When double perovskite LuLiCs2Cl6 is calculated with PBEsol ΔSCF, the Ce³⁺ Stokes shift is 0.13 eV.